Cu2 Pd1 Y3 [No. 123], (110) facet, film thickness 7.3 Å / PBEsol / vacuum work function: 3.29 eV